Crystal  Symmetry  Functional  Volume of the unit cell [Å³]  Number of atoms in the cell
AuCd-type PtMo  -  PET-OMat-S (machine-learned potential)  61.42  4
MgCuSn  F-43m  PET-OMAD-S (machine-learned potential)  232.6  12